First-principles data

Formula  Space group  Functional  Volume of the conventional unit cell [Å³]  Number of formula units Z
Ba2Sr2Ga3  C2/m  r2SCAN meta-GGA  513.0  2